[r²SCAN] Sr2PtIn2(001) surface (#12), terminated by In over Sr: surface energy = 0.67 J/m²
[r²SCAN] Li6Nb2O7(212) surface (#2): surface energy = 0.86 J/m²
[r²SCAN] BaSr2MgSi2O8 (P-3m1), (10-10) surface, ending in half a plane of BaMg over 2 O and SrSiO2: surface energy = 1.21 J/m²
[r2SCAN+rVV10] LiBaB3S6(11-1) surface (#9): surface energy = 0.40 J/m²
[r²SCAN] CaMgOS(100) surface (#29), terminated by Mg over O: surface energy = 0.77 J/m²
[r2SCAN+rVV10] AgCdVO4 (Pnma), (101) surface: surface energy = 0.90 J/m²
[r²SCAN] Nb5GaSb2(101) surface (#140), terminated by Nb over Sb: surface energy = 1.70 J/m²
[r²SCAN] TaMnCo2(211) surface (#225): surface energy = 3.02 J/m²
[r2SCAN+rVV10] La5Pb2Sb(201) surface (#55): surface energy = 0.87 J/m²
[r2SCAN+rVV10] Tl2CeP2S7 (P21/c), (10-2) surface, ending in Tl over S: surface energy = 0.19 J/m²
[r²SCAN] Nb2Co3Ga(10-13) surface (#194): surface energy = 2.46 J/m²
[r²SCAN] V2SiSe2(0001) surface (#164): surface energy = 0.06 J/m²
[r²SCAN] ScCuSi(21-31) surface (#189): surface energy = 1.75 J/m²
[r2SCAN+rVV10] NbMo2Tc3(01-11) surface (#164): surface energy = 3.24 J/m²
[r2SCAN+rVV10] Cs2IrCl6 (Fm-3m), (331) surface, ending in 2 Cl over CsCl: surface energy = 0.22 J/m²
[r²SCAN] ScPtGa2(001) surface (#63), terminated by Ga over ScPt: surface energy = 1.61 J/m²
[r²SCAN] NbCrP (Pnma), (001) surface, ending in Cr over P: surface energy = 2.09 J/m²
[r²SCAN] NbCr2GaC2(20-21) surface (#194): surface energy = 2.03 J/m²
[r2SCAN+rVV10] BaSrZrNbO6(210) surface (#216): surface energy = 1.60 J/m²
[r²SCAN] Ti4GeN3(10-11) surface (#194): surface energy = 1.84 J/m²
[r²SCAN] MgMn2Ga(110) surface (#139): surface energy = 1.30 J/m²
[r²SCAN] aluminum phosphide(100) surface (#136): surface energy = 0.71 J/m²
[r2SCAN+D3] Ta3SeS8(001) surface (#11): surface energy = 0.26 J/m²
[r2SCAN+rVV10] selenium diiodide(210) surface (#136): surface energy = 0.12 J/m²
[r²SCAN] SrMgO2(001) surface (#62), terminated by O over SrMg: surface energy = 1.25 J/m²
[HSE] Ba2Pt6GaAs(11-20) surface (#166), 6.7 Å thick film (remark: doubtful: it includes the strain energy of another functional's geometry): surface energy = 0.93 J/m²
[r2SCAN+U] Mn(BF4)F(100) surface (#15): surface energy = 0.26 J/m²
[r²SCAN] TiRuSi(110) surface (#46), terminated by half a plane of Ru over Ti: surface energy = 2.54 J/m²
[r²SCAN] FeAs2 (Pnnm), (110) surface, ending in As over As and 2 Fe: surface energy = 1.65 J/m²
[r2SCAN+U] Sr4Cu2O7(101) surface (#14): surface energy = 0.91 J/m²
[r²SCAN] dysprosium hexacyanocobaltate(11-20) surface (#194), terminated by 2 C over 2 N and DyCoC2N2: surface energy = 0.79 J/m²
[r²SCAN] MoSi2-type Zr2Pd (I4/mmm), (103) surface, ending in Zr2Pd over Zr2Pd: surface energy = 1.61 J/m²